First-principles data

K3CaMg2H9 (space group P-3m1) by HSE06 -> calculated minimum direct band gap 4.35 eV, calculated band gap with SOC 4.33 eV
CoGaCr4S8 (space group F-43m) by HSE06 -> calculated minimum direct band gap 0.80 eV